{"formula": "Sc6S5", "sg": "C2/m", "xc": "DFT-r2SCAN", "unit cell volume [Å³]": 410.6, "number of formula units Z": 2, "volume per atom [Å³]": 18.66}
{"formula": "SnZn₂HgS₄", "sg": "No. 111", "xc": "DFT-PBEsol", "cell volume [Å³]": 189.0, "number of formula units Z": 1}
{"formula": "beta-lead(II) fluoride", "xc": "DFT (LDA)", "conventional cell volume [Å³]": 196.4, "number of formula units Z": 4}
{"formula": "LaScO₃ (lanthanum scandate)", "sg": "No. 10", "xc": "DFT-PBE", "cell volume V [Å³]": 144.9, "number of formula units Z": 2, "volume per atom [Å³]": 14.49}
{"formula": "ordered SiSe₀.₅S₁.₅", "sg": "No. 4", "xc": "r²SCAN+D3(BJ)", "volume of the conventional unit cell [Å³]": 287.1, "number of atoms in the cell": 12}
{"formula": "CrNbS₄", "sg": "No. 65", "xc": "DFT-PBEsol", "cell volume (12 atoms) [Å³]": 219.7}
{"formula": "BaBiO₂Cl", "sg": "No. 107", "xc": "DFT-PBEsol", "conventional cell volume [Å³]": 210.7, "number of atoms in the cell": 10, "volume per atom [Å³]": 21.07}
{"formula": "RbCdBiF₆", "sg": "No. 149", "xc": "DFT-r2SCAN", "unit-cell volume [Å³]": 185.8, "number of atoms in the cell": 9, "volume per atom [Å³]": 20.64}
{"formula": "Heusler Rh2MnGe", "sg": "Fm-3m", "xc": "r²SCAN+D4", "cell volume [Å³]": 217.9, "number of atoms in the cell": 16, "volume per atom [Å³]": 13.62}
{"formula": "Cu₂ZnTiS₂Se₂", "sg": "No. 42", "xc": "B3LYP", "volume of the unit cell [Å³]": 693.4, "number of atoms in the cell": 32, "volume per atom [Å³]": 21.67}
{"formula": "BaCoGa₆", "sg": "No. 123", "xc": "DFT-r2SCAN", "unit cell volume [Å³]": 152.6, "number of atoms in the cell": 8}
{"formula": "LiZnN (lithium zinc nitride)", "sg": "No. 216", "xc": "DFT-PBEsol", "unit cell volume [Å³]": 114.1, "number of formula units Z": 4, "volume per atom [Å³]": 9.505}
{"formula": "SnSi2O6", "sg": "C2", "xc": "DFT-PBEsol", "unit-cell volume [Å³]": 254.7, "number of formula units Z": 2, "volume per atom [Å³]": 14.15}
{"formula": "C₃Se₂", "sg": "No. 64", "xc": "r²SCAN+D3(BJ)", "cell volume [Å³]": 453.8, "number of formula units Z": 4, "volume per atom [Å³]": 22.69}
{"formula": "AlTi₇N₈", "sg": "No. 225", "xc": "DFT-r2SCAN", "cell volume [Å³]": 598.4, "number of atoms in the cell": 64}
{"formula": "BaTiSb₂", "sg": "No. 63", "xc": "DFT-PBEsol", "unit cell volume (Z = 4) [Å³]": 478.6, "volume per atom [Å³]": 29.91}